Crystal & Symmetry & Case & Method & Result \\
\hline
orthorhombic La$_3$SbS$_6$ & Cmc2$_1$, No. 36 & 121Sb Mössbauer spectrum & r²SCAN+rVV10 & isomer shift against InSb (Sb) -6.66 mm/s; quadrupole coupling (Sb) 4.97 mm/s; field gradient Vzz (Sb) -11.3 ×10²¹ V/m²; field gradient's asymmetry (Sb) 0.57 \\
tetragonal Pt$_3$LaSb & I4mm, No. 107 & 121Sb Mössbauer spectrum & r2SCAN & isomer shift against InSb (Sb) 2.17 mm/s; quadrupole coupling (Sb) 1.82 mm/s; field gradient Vzz (Sb) -4.15 ×10²¹ V/m²; field gradient's asymmetry (Sb) 0.00 \\
GdPdSbO6 & P312 & 121Sb Mössbauer spectrum & r2SCAN & isomer shift against InSb (Sb) 7.44 mm/s; quadrupole coupling (Sb) -2.23 mm/s; field gradient Vzz (Sb) 5.09 ×10²¹ V/m²; field gradient's asymmetry (Sb) 0.00 \\
tetragonal Pt$_4$Sr$_2$Ge$_3$Sb & P$\bar{4}$m2, No. 115 & 121Sb Mössbauer spectrum & r2SCAN & isomer shift against InSb (Sb) 0.86 mm/s; quadrupole coupling (Sb) 6.84 mm/s; field gradient Vzz (Sb) -15.6 ×10²¹ V/m²; field gradient's asymmetry (Sb) 0.00 \\
orthorhombic SnLa$_2$Sb & Cmcm, No. 63 & 121Sb Mössbauer spectrum & r²SCAN+rVV10 & isomer shift against InSb (Sb) 1.05 mm/s; quadrupole coupling (Sb) 1.52 mm/s; field gradient Vzz (Sb) -3.48 ×10²¹ V/m²; field gradient's asymmetry (Sb) 0.03 \\
tetragonal Sn$_2$Ca$_5$Sb & I4/mcm, No. 140 & 121Sb Mössbauer spectrum & r2SCAN & isomer shift against InSb (Sb) 1.24 mm/s; field gradient's asymmetry (Sb) 0.00 \\
tetragonal Pd$_2$BaSbP & I4/mmm, No. 139 & 121Sb Mössbauer spectrum & r2SCAN & isomer shift against InSb (Sb) 0.87 mm/s; quadrupole coupling (Sb) -7.13 mm/s; field gradient Vzz (Sb) 16.3 ×10²¹ V/m²; field gradient's asymmetry (Sb) 0.00 \\
Pt8Ga2Sb & C2/m & 121Sb Mössbauer spectrum & r2SCAN & isomer shift against InSb (Sb) 1.18 mm/s; quadrupole coupling (Sb) -8.41 mm/s; field gradient Vzz (Sb) 19.2 ×10²¹ V/m²; field gradient's asymmetry (Sb) 0.84 \\